With r2SCAN, we obtain for PdCuZn2 [P4/mmm] a reflectance (450 nm) of 37 %, a reflectance (550 nm) of 67 %, a reflectance (633 nm) of 81 % and a reflectance (650 nm) of 83 %.

With r2SCAN, we obtain for LaRuAsN [P4/nmm] a reflectance (450 nm) of 36 %, a reflectance (550 nm) of 35 %, a reflectance (633 nm) of 34 % and a reflectance (650 nm) of 35 %.